Calculated properties

| Compound | Symmetry | Theory | Result |
|---|---|---|---|
| Cu6As | R-3m | DFT-r2SCAN | conventional cell volume (hexagonal axes, Z = 3) 257.7 Å³; volume per atom 12.27 Å³ |
| tetragonal Mg4Cd2P2ICl5 | #139 | PET-OMat-S (machine-learned potential) | volume of the conventional unit cell 643.5 Å³; number of formula units Z 2 |